Computed values

Within r2SCAN meta-GGA, AuCNS (space group Pnnm) is found to have a unit cell volume (16 atoms) of 310.0 Å³.

KEuGeS₄ (space group P2₁) was studied in r2SCAN+rVV10, where its volume of the unit cell (14 atoms) equals 358.0 Å³ and its volume per atom equals 25.57 Å³.

Within r2SCAN meta-GGA, CsK2CuO2 (space group Pnnm) is found to have a cell volume V of 279.6 Å³, a number of formula units Z of 2 and a volume per atom of 23.30 Å³.

CuInSe₂ (space group P6₃/mmc) was studied in SevenNet-0 (machine-learned potential), where its volume of the unit cell equals 217.6 Å³ and its number of atoms in the cell equals 8.

D019 Ti₃In (space group P6₃/mmc) was studied in r2SCAN+SOC, where its unit cell volume equals 143.7 Å³, its number of formula units Z equals 2 and its volume per atom equals 17.97 Å³.

Within DFT-LDA, VGe (space group P213) is found to have a conventional cell volume of 109.1 Å³, a number of atoms in the cell of 8 and a volume per atom of 13.63 Å³.

Within r2SCAN+SOC, AlLaCu (space group P4/nmm) is found to have a volume of the unit cell (Z = 2) of 127.6 Å³.

BiO₂ (space group C2/c) was studied in DFT (PBEsol), where its unit-cell volume equals 338.9 Å³, its number of atoms in the cell equals 24 and its volume per atom equals 14.12 Å³.

Within r2SCAN meta-GGA, ScPt₂Zn (space group P4/mmm) is found to have a unit-cell volume (4 atoms) of 63.87 Å³.

CdI (space group P3̄m1) was studied in rev-vdW-DF2, where its cell volume V (Z = 2) equals 150.6 Å³ and its volume per atom equals 37.64 Å³.

Within DFT (PBEsol), Rb₂In₂As₂O (space group C2/m) is found to have a volume of the conventional unit cell of 379.6 Å³ and a number of formula units Z of 2.

Within r2SCAN+rVV10, C₁₀H₁₀Cl₄CuN₂S (space group P1̄) is found to have a unit-cell volume of 685.4 Å³ and a number of formula units Z of 2.

Ca2As (space group I4/mmm) was studied in DFT-LDA, where its cell volume V equals 302.6 Å³ and its number of atoms in the cell equals 12.

Within SOGGA11, InAl₂As₂Bi (space group Pm) is found to have a conventional cell volume (Z = 2) of 324.3 Å³.

Within PET-OMat-S (machine-learned potential), ScZrRu3Ni3 (space group P-4m2) is found to have a cell volume V of 113.3 Å³, a number of formula units Z of 1 and a volume per atom of 14.17 Å³.

Rh₃Co₄Pt (space group Pmm2) was studied in r2SCAN meta-GGA, where its unit cell volume equals 102.2 Å³, its number of formula units Z equals 1 and its volume per atom equals 12.77 Å³.

Within DFT (PBEsol), 4H-C is found to have a unit-cell volume (8 atoms) of 45.07 Å³ and a volume per atom of 5.633 Å³.

Within r2SCAN meta-GGA, K₂Mo₃Se₄ (space group Pm3̄m) is found to have a unit cell volume of 465.1 Å³ and a number of formula units Z of 2.

Within r2SCAN meta-GGA, PdAuSe₄ (space group P2/m) is found to have a unit cell volume (6 atoms) of 136.0 Å³ and a volume per atom of 22.67 Å³.

demicheleite-(Cl) (BiSCl) (space group Pnma) was studied in r2SCAN+D4, where its unit-cell volume equals 313.1 Å³, its number of atoms in the cell equals 12 and its volume per atom equals 26.09 Å³.

LiZnP (space group P63mc) was studied in DFT (PBEsol), where its unit cell volume equals 88.01 Å³, its number of atoms in the cell equals 6 and its volume per atom equals 14.67 Å³.

Within r2SCAN meta-GGA, CsBeVS₃ (space group P6₃/mmc) is found to have a unit cell volume of 258.0 Å³, a number of formula units Z of 2 and a volume per atom of 21.50 Å³.

ordered NiGa₀.₈Al₀.₂ (space group P4/mmm) was studied in MACE-MPA-0 (machine-learned potential), where its conventional cell volume (10 atoms) equals 123.3 Å³.

orthorhombic Ba2SiO4 (space group Pnma) was studied in r2SCAN0, where its unit cell volume equals 441.8 Å³, its number of formula units Z equals 4 and its volume per atom equals 15.78 Å³.